Computed values

Ti4SiC2 in Cmcm by DFT (r2SCAN) => shortest Ti–C bond length 2.11 Å, shortest Ti–Si bond length 2.52 Å
La2CCl in R-3m by DFT (r2SCAN) => shortest La–C bond length 2.65 Å, shortest La–Cl bond length 3.16 Å
BaCaAu$_{4}$In$_{2}$ in R$\bar{3}$m, no. 166 by DFT (r2SCAN) => shortest Au–In bond length 2.83 Å, shortest Ca–Au bond length 3.00 Å, shortest Ba–Au bond length 3.44 Å
NaMnCm$_{3}$Ti$_{3}$O$_{12}$ in P1, no. 1 by r2SCAN+U => shortest Ti–O bond length 1.84 Å, shortest Mn–O bond length 2.08 Å, shortest Na–O bond length 2.29 Å, nearest-neighbour distance d(Cm–O) 2.31 Å
Sr3VN3 in Cmcm by DFT (r2SCAN) => shortest V–N bond length 1.81 Å, shortest Sr–N bond length 2.60 Å
SrBi$_{3}$O$_{4}$I$_{3}$ in I4mm, no. 107 by r2SCAN+rVV10 => shortest Bi–O bond length 2.21 Å, shortest Sr–O bond length 2.48 Å, shortest Bi–I bond length 3.32 Å, shortest Sr–I bond length 3.40 Å
Cs3CeNd2S6 in C2/m by r2SCAN+rVV10 => shortest Nd–S bond length 2.87 Å, shortest Ce–S bond length 2.88 Å, shortest Cs–S bond length 3.49 Å
HfNiRhAu in Pmmm, no. 47 by DFT (r2SCAN) => shortest Hf–Rh bond length 2.70 Å, shortest Ni–Au bond length 2.70 Å
SrPtSn in Pnma, no. 62 by DFT (r2SCAN) => shortest Pt–Sn bond length 2.76 Å, shortest Sr–Pt bond length 3.16 Å
C$_{12}$H$_{10}$Cd$_{2}$N$_{16}$ in P$\bar{1}$, no. 2 by r2SCAN+rVV10 => shortest C–H bond length 1.08 Å, distance between nearest nitrogen atoms 1.15 Å, shortest C–N bond length 1.29 Å, shortest Cd–N bond length 2.31 Å
FrNiPdF$_{5}$ in Imma, no. 74 by r2SCAN+U => shortest Pd–F bond length 1.97 Å, shortest Ni–F bond length 2.01 Å, shortest Fr–F bond length 3.01 Å
Ca2Ag2Au15 in R-3m by DFT (r2SCAN) => distance between nearest gold atoms 2.74 Å, distance between nearest silver atoms 2.77 Å, shortest Ca–Au bond length 3.31 Å